Computed values

Q: What does BEEF-vdW give for C3H12GaN (R3m)?
A: The volume of the conventional unit cell (hexagonal axes, Z = 3) is 535.3 Å³ and the volume per atom is 10.50 Å³.

Q: What does LDA give for Mn2YbLiP2 (P-3m1) (remark: not the ground state; doubtful)?
A: The volume of the conventional unit cell (Z = 1) is 77.03 Å³ and the volume per atom is 12.84 Å³.

Q: What does r2SCAN give for NbHf3O8 (I-42m)?
A: The volume of the conventional unit cell is 264.7 Å³ and the number of atoms in the cell is 24.

Task: estimate the MACE-MPA-0 (machine-learned potential) result for LaAuGaAl2 (Imm2).
Answer: volume of the conventional unit cell (10 atoms) 209.7 Å³

Q: What does r²SCAN+rVV10 give for ZnCdMg2S4 (Amm2)?
A: The volume of the conventional unit cell is 356.7 Å³ and the number of formula units Z is 2.

Task: estimate the PBE result for Al6WTi (P4/mmm).
Answer: volume of the conventional unit cell (Z = 1) 123.5 Å³

Q: What does SevenNet-l3i5+D3(BJ) (machine-learned potential) give for K4ThO4 (C2/m)?
A: The volume of the conventional unit cell is 371.2 Å³ and the number of atoms in the cell is 18.

Q: What does LDA give for Zr3HfC4 (Pm-3m)?
A: The volume of the conventional unit cell is 98.79 Å³, the number of atoms in the cell is 8 and the volume per atom is 12.35 Å³.